Crystal; Symmetry; Theory; Result
MoRe; R3̄m, #166; PET-OMAD-S (machine-learned potential); "cell volume V (hexagonal axes) 90.27 Å³; number of atoms in the cell 6"
Sc2Zr4N3; P42/mnm; r2SCAN meta-GGA; unit cell volume (18 atoms) 286.9 Å³
Sr2ZnWO6; I4/m; r²SCAN+D3(BJ)-ATM; cell volume V (20 atoms) 247.8 Å³
Se₆Sn₂Ti; P3̄1m, #162; r²SCAN+rVV10; "unit cell volume (Z = 1) 228.0 Å³; volume per atom 25.33 Å³"
AsIn₃S₂; C2/m, #12; DFT (PBEsol); "cell volume V 263.0 Å³; number of formula units Z 2"
FeIr₂Rh; I4̄m2, #119; DFT (PBEsol); "cell volume V 106.0 Å³; number of formula units Z 2"
PAsO4; Pnma; rev-vdW-DF2; cell volume V (Z = 4) 300.6 Å³
AlAs₂B; P4̄m2, #115; DFT-LDA; "volume of the conventional unit cell 71.57 Å³; number of formula units Z 1; volume per atom 17.89 Å³"
Ag₂HfZn; Fm3̄m, #225; r2SCAN meta-GGA; "unit cell volume 276.5 Å³; number of atoms in the cell 16; volume per atom 17.28 Å³"
K₂Pd₃Te₄; Fmmm, #69; r²SCAN+rVV10; volume of the conventional unit cell (Z = 4) 1049 Å³
La2Tl2SSe3; P3m1; DFT (PBEsol); "cell volume 241.1 Å³; number of formula units Z 1"
As₂Na₆O₁₂SbTl₃; I222, #23; SevenNet-0 (machine-learned potential); "volume of the conventional unit cell 816.4 Å³; number of formula units Z 2"